compound & space group & case & theory & remark & result \\
\hline
P4132 Mo3Al2C(110) on Fm-3m Mg2Sn(110) & - & - & r²SCAN+rVV10 & - & smallest cross-interface atomic separation 2.69 Å; interface dipole barrier 0.14 eV \\
Th2Se2S & R-3m & - & rev-vdW-DF2 & - & formation energy from the elements -1.74 eV per atom \\
a-Hf16.67Si16.67O66.67 (at.%) & - & O-site H, site-averaged & HSE06 & this method failed its lab check; a learned potential made the glass & E(+/0) - E_VBM 4.67 eV; E_CBM - E(+/0) 1.27 eV; E(0/-) - E_VBM 4.44 eV; E_CBM - E(0/-) 1.50 eV; E(+/-) - E_VBM 4.55 eV; E_CBM - E(+/-) 1.38 eV \\
Ba3CaTe4 & Cmmm & +2% biaxial strain in the (001) plane & mBEEF & - & volume per atom 42.9 A^3/atom \\
Pd2CdIn2 & P-3m1 & - & r²SCAN & - & calculated band gap 0.00 eV \\
a-La40O60 (at.%) & - & La-site Ti, site-averaged & HSE06 & this method missed its lab check; a learned potential made the glass & vertical transition level (0 → +1) relative to the valence band maximum 1.96 eV; E_CBM − ε_vert(0→+1) 2.78 eV; vertical transition level (-1 → 0) relative to the valence band maximum 3.14 eV; E_CBM − ε_vert(-1→0) 1.64 eV \\
GdPd2Ge2 & I4/mmm & - & r²SCAN & - & (ρλ)_max (worst transport axis) 17.5 ×10⁻¹⁶ Ω m² \\
TaRhNi4 & F-43m & +1% (111) biaxial strain & PET-OMat-S (machine-learned potential) & - & E_strain 3.106 meV/atom; mean in-plane stress σ∥ (positive = tensile) 3.996 GPa \\
Sc12HfAl3 & P4/mmm & - & r²SCAN & - & Sc–Sc nearest-neighbor distance 3.09 Å; shortest Sc–Al distance 3.12 Å; shortest Sc–Hf distance 3.16 Å \\
AgLi2LaP2 & P-3m1 & - & LDA & - & wavenumber of the lowest-lying optical phonon at the Brillouin zone centre (negative if imaginary) 68.12 1/cm \\
Ta9VO25 & I-4 & O vacancy, 8g (0.18, 0.78, 0.01) & r²SCAN with HSE06 band edges & further charges may be stable & no. of unpaired electrons for defect charge +2 0.00; no. of unpaired electrons for defect charge +1 1 \\
BiSc3S6 & C2/c & - & r²SCAN+D4 & - & formation energy from the elements -1.75 eV per atom \\
Ge2SiS4 & P21/c & S-site N, Wyckoff site 4e at 0.19, 0.62, 0.71, growth conditions giving the lowest defect formation energy & r²SCAN+rVV10 with HSE06 band edges & - & charge-state +1 formation energy (EF at the VB maximum) 1.97 eV; charge-state 0 formation energy (EF at the VB maximum) 2.18 eV; charge-state -1 formation energy (EF at the VB maximum) 3.09 eV \\
Ba2InF8 & P-1 & - & r²SCAN & - & calculated Eg (direct) 1.84 eV \\
Na2PbGeTeSe3 & Cm & - & r²SCAN & - & average high-frequency dielectric constant 8.237; mean long-wavelength refractive index 2.870 \\
NaP4N7 & Pmn21 & - & r²SCAN & - & energy above the hull (EAH) 9 meV/atom; cohesive energy of the solid 4.61 eV per atom; volumetric mass density 2.95 g/cm³ \\
CsRbPdH2 & R3m & - & PBEsol & - & electron effective mass m* 0.76 m0 \\
IrO2H5Cl6 & C2/c & - & r²SCAN+rVV10 & - & energy above the hull (EAH) 0.0 meV/atom; cohesive energy of the solid 3.18 eV per atom; volumetric mass density 3.35 g/cm³; ΔHf (incl. SOC) -0.844 eV per atom \\
Li4CrPaO6 & C2 & - & r²SCAN+U & - & formation energy from the elements -2.75 eV per atom \\
PaCl5 & C2/c & - & r²SCAN+rVV10 & - & second-order elastic constant C46 1.2 GPa \\
Tl3Cd2MnF9 & P-3m1 & - & r²SCAN+U & - & energy above the hull (EAH) 3 meV/atom; volumetric mass density 7.15 g/cm³; ΔHf (incl. SOC) -2.331 eV per atom \\
Zr2Rh2In & P4/mbm & - & PBEsol & - & bulk modulus 156 GPa \\
Ag3TcBr7 & Cm & - & HSE06 & - & calculated Eg (direct) 1.96 eV \\
C2H8MnN10 & P21 & - & r²SCAN+rVV10 & - & energy above the hull (EAH) 297 meV/atom; cohesive energy of the solid 4.05 eV per atom; volumetric mass density 1.82 g/cm³ \\